DFT results

Q: What does GGA-PBEsol give for the (110) surface of Er3InN in Pm-3m?
A: The surface energy is 1.63 J/m2.

Task: estimate the r²SCAN result for the (120) surface of VO in Pmmn.
Answer: surface energy 2.05 J/m2

Q: What does r²SCAN give for the (110) face of Ag3 P1 S4 in Pmn2₁?
A: The surface energy is 0.22 J/m2.

Q: What does r²SCAN give for the (120) face of thorium aluminum carbide (ThAl₄C₄) in I4/m?
A: The surface energy is 1.64 J/m2.

Q: What does r²SCAN give for the (20-1) surface of Li6InSn8Br24 in C2 (remark: perhaps lowered by a distortion)?
A: The surface energy is 0.09 J/m2.

Task: estimate the r²SCAN result for the (10-11) surface of Fe3Ni in R-3m (ending in half a plane of FeNi over 2 Fe).
Answer: surface energy 2.66 J/m2

Q: What does r²SCAN give for the (101̄3) face of titanium molybdenum nitride (TiMoN₂) in P6₃/mmc?
A: The surface energy is 1.17 J/m2.

Task: estimate the r²SCAN result for the (11̄1) face of Al3 Cu1 Ga1 Ge8 Li3 N16 in P1 (remark: may be polar).
Answer: surface energy 1.92 J/m2

Q: What does r²SCAN give for the (010) face of silver zinc gallium telluride (AgZnGaTe₃) in Cm?
A: The surface energy is 0.26 J/m2.

Q: What does r²SCAN give for the (110) face of zirconium ruthenium nitride (Zr₁₀Ru₃N₆) in I4/mmm?
A: The surface energy is 1.79 J/m2.

Q: What does r²SCAN give for the (001) face of molybdenum manganese boride (MoMn₂B₄) in Immm (outermost layer Mn, subsurface B)?
A: The surface energy is 2.29 J/m2.

Task: estimate the r²SCAN result for the (210) face of nickel iridium silicide (NiIrSi) in F4̄3m (no spin).
Answer: surface energy 2.21 J/m2

Q: What does HSE give for the (001) surface of TiCoAl in Cmcm (10.0 Å film) (remark: doubtful: it includes the strain energy of another functional's geometry)?
A: The surface energy is 2.25 J/m2.

Q: What does r²SCAN give for the (20-1) surface of Na2Cu2ZrS4 in C2/m (ending in Cu over Na)?
A: The surface energy is 0.33 J/m2.

Q: What does r²SCAN give for the (102) face of iron cobalt silicide (Fe₄CoSi) in P4/mmm?
A: The surface energy is 2.40 J/m2.

Task: estimate the r2SCAN+rVV10 result for the (110) surface of Pd3Se4 in Fd-3m.
Answer: surface energy 0.81 J/m2

Task: estimate the HSE result for the (001) face of zirconium chromium boride (ZrCrB) in P4/nmm (13.4 Å film) (remark: doubtful: it includes the strain energy of another functional's geometry).
Answer: surface energy 1.82 J/m2

Q: What does r²SCAN give for the (100) face of barium tin nitride (Ba₃Sn₂N₂) in P2₁/m?
A: The surface energy is 0.53 J/m2.

Q: What does r²SCAN give for the (110) face of intermetallic ErOsIr in Imma?
A: The surface energy is 2.32 J/m2.

Q: What does r²SCAN give for the (001) face of zirconium copper germanide (ZrCuGe₂) in P4/nmm?
A: The surface energy is 1.48 J/m2.

Task: estimate the r²SCAN result for the (116) face of intermetallic RbAuSn₃ in I4mm.
Answer: surface energy 0.44 J/m2

Task: estimate the r²SCAN result for the (100) face of zirconium cobalt hydride (Zr₂CoH₅) in P4/ncc (outermost layer H, subsurface Zr).
Answer: surface energy 2.05 J/m2

Q: What does r²SCAN give for the (001) face of nickel silicide (Ni₇Si₃) in C2/m (no spin)?
A: The surface energy is 2.08 J/m2.

Task: estimate the r²SCAN result for the (001) face of tantalum niobium boride (Ta₂NbB₂) in Cmmm.
Answer: surface energy 3.74 J/m2

Q: What does r²SCAN give for the (213̄4) face of scandium vanadium oxide (Sc₃VO₆) in R3̄?
A: The surface energy is 1.40 J/m2.

Q: What does r²SCAN give for the (221̄) face of B1 K3 P2 in C2/c?
A: The surface energy is 0.28 J/m2.

Q: What does r²SCAN give for the (010) surface of Ag2MgSiSe3S in Cm?
A: The surface energy is 0.45 J/m2.

Task: estimate the r2SCAN+rVV10 result for the (112) surface of AuPb2Sn in I-42m.
Answer: surface energy 0.59 J/m2

Task: estimate the r2SCAN+SOC result for the (010) face of Ag3 F2 S1 in Immm (4.9 Å film) (remark: doubtful: it includes the strain energy of another functional's geometry).
Answer: surface energy 0.42 J/m2

Q: What does MACE-MPA-0 (machine-learned potential) give for the (010) surface of UCoGe in Pnma (8.7 Å film)?
A: The surface energy is 1.51 J/m2.

Task: estimate the r²SCAN result for the (111) surface of FeNi7 in Fm-3m.
Answer: surface energy 2.17 J/m2

Q: What does GGA-PBEsol give for the (001) face of lutetium manganese cobalt silicide (LuMnCoSi₂) in P4/nmm?
A: The surface energy is 2.03 J/m2.